Simulation summary

Ga2AgCuSe4 (No. 82); PBE0; cell volume: 375.8 Å³; number of formula units Z: 2
Y2RuSi2 (P4/mbm); HSE06; cell volume: 189.5 Å³; number of formula units Z: 2
Cr2LiF6 (No. 7); r2SCAN+U; cell volume: 203.4 Å³; number of formula units Z: 2; volume per atom: 11.30 Å³
SnPtS2Se2 (P3m1); rev-vdW-DF2; cell volume (Z = 1): 135.3 Å³
Cu2GaBSe4 (I-4); r2SCAN+rVV10; cell volume (16 atoms): 305.3 Å³
Ga3BN2P2 (P-4m2); PBEsol; cell volume: 106.7 Å³; number of atoms in the cell: 8
LuScGaAlO6 (Cm); MACE-MPA-0 (machine-learned potential); cell volume: 228.1 Å³; number of atoms in the cell: 20
HgBaGe2Se6 (No. 1); PBE; cell volume: 296.7 Å³; number of atoms in the cell: 10; volume per atom: 29.67 Å³
CoPtNi2 (I-4m2); r²SCAN; cell volume (8 atoms): 95.68 Å³
KY(SO4)2 (potassium yttrium double sulfate) (No. 5); r²SCAN; cell volume (24 atoms): 338.2 Å³
Sc2BaP2 (No. 139); r2SCAN+rVV10; cell volume: 250.8 Å³; number of formula units Z: 2; volume per atom: 25.08 Å³
Zr5VN6 (C2/m); PBEsol; cell volume: 273.3 Å³; number of formula units Z: 2; volume per atom: 11.39 Å³
Sr4Ta3VO12 (P4/mnc); r²SCAN; cell volume (40 atoms): 513.6 Å³; volume per atom: 12.84 Å³
ordered Mg0.25Cd0.75O (No. 221); PBE; cell volume: 103.3 Å³; number of atoms in the cell: 8
WReS4 (P-6m2); rev-vdW-DF2; cell volume (Z = 1): 107.0 Å³; volume per atom: 17.84 Å³
RhLi4H4 (No. 87); PET-MAD-S 1.6 (machine-learned potential); cell volume: 157.1 Å³; number of atoms in the cell: 18; volume per atom: 8.729 Å³
Sn4CuAu3 (No. 164); PET-MAD-S 1.6 (machine-learned potential); cell volume: 174.8 Å³; number of atoms in the cell: 8
AgKCsSb (No. 40); PET-OMAD-S (machine-learned potential); cell volume: 590.9 Å³; number of formula units Z: 4
ZnMgO2 (No. 166); MACE-MPA-0+D3(BJ) (machine-learned potential); cell volume (hexagonal axes): 115.5 Å³; number of formula units Z: 3; volume per atom: 9.627 Å³
LaAgZn2 (R3m); r²SCAN; cell volume (hexagonal axes): 262.9 Å³; number of formula units Z: 3
AlB2-type chromium diboride (No. 191); PBEsol; cell volume (Z = 1): 22.18 Å³
CsK2Sb (Fm-3m); PBE; cell volume (16 atoms): 670.6 Å³
La3CoIn (P63/mmc); r²SCAN; cell volume: 285.0 Å³; number of atoms in the cell: 10
TcSi7Se8S7F (No. 1); r2SCAN+rVV10; cell volume (24 atoms): 596.2 Å³
L12 Ni3Ge (Pm-3m); PBEsol; cell volume (4 atoms): 43.93 Å³
V2NbTaPbO11 (No. 160); SevenNet-l3i5 (machine-learned potential); cell volume (hexagonal axes): 774.3 Å³; number of formula units Z: 3
Nb4C2PS (No. 187); SevenNet-l3i5 (machine-learned potential); cell volume: 111.5 Å³; number of formula units Z: 1
AlB2As3 (No. 187); PBE+D3(BJ); cell volume: 210.5 Å³; number of atoms in the cell: 12; volume per atom: 17.54 Å³
FeMn3Na3S8 (No. 166); r²SCAN; cell volume (hexagonal axes, Z = 3): 856.8 Å³
FeZr3Hf3Se2 (No. 157); r²SCAN; cell volume (Z = 2): 341.7 Å³
NaRb5Se3 (No. 189); PET-MAD-S 1.6 (machine-learned potential); cell volume: 365.9 Å³; number of formula units Z: 1
Sc3InO6 (No. 148); AM05; cell volume (hexagonal axes, Z = 3): 381.7 Å³; volume per atom: 12.72 Å³